1. monoclinic HfO2 (space group P21/c), Lu on Hf's site next to Y on Hf's site: DFT-HSE06 metastable transition level ε(0/−1) measured from the VBM 1.40 eV, metastable transition level ε(0/−1) measured down from the CBM 4.28 eV, metastable transition level ε(−1/−2) measured from the VBM 0.83 eV, metastable transition level ε(−1/−2) measured down from the CBM 4.86 eV